- Rb2SbClF4 in Cmcm: r²SCAN net moment 0.00 μB/atom
- TeBr2F2 in Fmm2: r²SCAN net moment 0.00 μB/atom
- alpha-GeTe in R3m: rev-vdW-DF2 net moment 0.00 μB/atom
- manganese tantalum oxide Mn4Ta2O9 in P-3c1: r²SCAN net moment 0.00 μB/atom